Mo3PN4 (P6_3mc), nonmagnetic calculation | r²SCAN+rVV10 | ΔHf: -0.3 eV/atom
LaCo2Zn (Pmma) | r²SCAN | ΔHf: -0.2 eV/atom